## TiZrRa2O6 (space group #38), temperature: 1000
self-consistent phonons (a learned potential corrected by PBEsol, on DFT's structure as the potential relaxed it when warm) results
S_vib(1000 K) from SCPH with a PBEsol-corrected MLIP: 519 J/(mol K)
SCPH phonon stabilisation temperature with an interatomic potential corrected to PBEsol: 0.0 K